rhombohedral SrRh6Ga12 (#166); r²SCAN; unscreened plasma energy of free electrons: 3.35 eV; least unscreened plasma energy over polarisations: 3.10 eV; lowest plasmon: 15.20 eV; plasmonic quality −ε1/ε2 at 633 nm: 0.02; sunlight absorbed by an opaque piece: 44 %; daylight through a 10 nm film: 26 %
monoclinic Ho2Al3Si2 (#12); r²SCAN; unscreened plasma energy of free electrons: 4.38 eV; least unscreened plasma energy over polarisations: 3.93 eV; lowest plasmon: 15.80 eV; sunlight absorbed by an opaque piece: 41 %; daylight through a 10 nm film: 16 %; width of hyperbolic range: 0.00 eV
tetragonal Nb2IrPd (#123); r²SCAN; unscreened plasma energy of free electrons: 6.88 eV; least unscreened plasma energy over polarisations: 6.82 eV; lowest plasmon: 12.25 eV; plasmonic quality −ε1/ε2 at 633 nm: 0.10; sunlight absorbed by an opaque piece: 34 %; daylight through a 10 nm film: 13 %
tetragonal Ca2AuZn4Ga3 (#115); r²SCAN; unscreened plasma energy of free electrons: 5.82 eV; least unscreened plasma energy over polarisations: 5.19 eV; lowest plasmon: 12.70 eV; plasmonic quality −ε1/ε2 at 633 nm: 0.37; sunlight absorbed by an opaque piece: 31 %; daylight through a 10 nm film: 28 %
Sc2MgMo (Pmmm); r²SCAN; unscreened plasma energy of free electrons: 3.77 eV; least unscreened plasma energy over polarisations: 3.35 eV; lowest plasmon: 12.46 eV; sunlight absorbed by an opaque piece: 41 %; daylight through a 10 nm film: 26 %; width of hyperbolic range: 0.00 eV
tetragonal PdCu3 (#139); r²SCAN; unscreened plasma energy of free electrons: 7.28 eV; least unscreened plasma energy over polarisations: 7.09 eV; plasmonic quality −ε1/ε2 at 633 nm: 0.65; sunlight absorbed by an opaque piece: 31 %; daylight through a 10 nm film: 30 %; width of hyperbolic range: 0.00 eV
hexagonal WGaAl4 (#182); r²SCAN; unscreened plasma energy of free electrons: 3.96 eV; least unscreened plasma energy over polarisations: 3.53 eV; lowest plasmon: 17.91 eV; sunlight absorbed by an opaque piece: 45 %; daylight through a 10 nm film: 12 %; width of hyperbolic range: 0.00 eV
Sc2Mg3Hf2 (Cmmm); r²SCAN; unscreened plasma energy of free electrons: 2.76 eV; least unscreened plasma energy over polarisations: 1.95 eV; lowest plasmon: 13.54 eV; plasmonic quality −ε1/ε2 at 633 nm: 0.45; sunlight absorbed by an opaque piece: 36 %; daylight through a 10 nm film: 22 %